amorphous Si72Ti16Al12 oxide by r2SCAN+rVV10 (remark: a learned potential made the glass) → density (d) 2.486 g/cm3, Young's modulus 74.152 GPa, mean number of nearest neighbours around a cation 4.084, mean bond length ⟨d⟩ 1.673 angstrom, formation energy relative to the pure elements -3.013 eV per atom
orthorhombic divanadium pentoxide (No. 62), calculated at 300 K by r2SCAN+rVV10 → κ-weighted median phonon group velocity for transport along the most conductive direction 2.4 km/s, κ-weighted median phonon lifetime for transport along the most conductive direction 2.6 ps